| Crystal | Space group | System | Theory | Result |
|---|---|---|---|---|
| InMo4O6 | P4/mbm | - | r2SCAN+U | net spin moment 0.00 Bohr magnetons per atom |
| Au4Sc2YSi4 | Immm | - | DFT (r2SCAN) | yttrium 4d occupation number per atom 2.3; centroid of the occupied Y 4d PDOS (E_F = 0) -2.79 eV; scandium 3d occupation number per atom 1.9; centroid of the occupied Sc 3d PDOS (E_F = 0) -2.55 eV; gold 5d occupation number per atom 9.6; centroid of the occupied Au 5d PDOS (E_F = 0) -5.97 eV |
| Sn2HfS6 | P-31m | atomically thin sheet, 3 layers thick | PET-OMAD-S+D3(BJ) (machine-learned potential) | cleaving energy 0.53 J m-2 |
| BaLaFe2O5 | P4/mmm | spins ferromagnetic | DFT (r2SCAN) | near-Fermi-level density of states (DOS, window half-width ≈ 0.2 eV) 0.286 states/eV per atom; spin polarisation in the vicinity of the Fermi level -68.75 %; maximum atom-resolved spin moment 3.691 μ_B |